1. trigonal CSe2TaV [P3m1]: rVV10 cell volume 83.27 Å³, number of atoms in the cell 5
2. orthorhombic Al3Co5Ga3 [Imm2]: DFT (PBEsol) unit cell volume (22 atoms) 266.4 Å³
3. orthorhombic CaGeO4 [P212121]: DFT (r2SCAN) cell volume (72 atoms) 863.3 Å³
4. hexagonal KO2Ta [P63/mmc]: DFT (r2SCAN) volume of the conventional unit cell 100.8 Å³, number of atoms in the cell 8
5. Ir3Si [I4/mcm]: DFT (PBEsol) conventional cell volume 217.4 Å³, number of atoms in the cell 16
6. monoclinic Ba2CrO5 [C2/m]: DFT (r2SCAN) cell volume V (32 atoms) 580.8 Å³
7. orthorhombic HfN3TiZr [Imm2]: DFT (PBE) volume of the conventional unit cell 134.9 Å³, number of formula units Z 2
8. monoclinic Cu2Se2SiTe2Zn [C2]: r2SCAN+rVV10 volume of the unit cell (16 atoms) 375.5 Å³
9. AuGaSSe [R3m]: HSE06+D3(BJ) unit cell volume (hexagonal axes) 547.4 Å³, number of atoms in the cell 24, volume per atom 22.81 Å³
10. orthorhombic Bi2O9SrTa2 [Cmc21]: r2SCAN+rVV10 cell volume (Z = 4) 914.5 Å³
11. orthorhombic GaGe5La2Pt2 [Amm2]: DFT (PBEsol) cell volume V (Z = 2) 397.5 Å³
12. Cd3GeS4 [R3m]: DFT (PBEsol) unit cell volume (hexagonal axes, 24 atoms) 471.1 Å³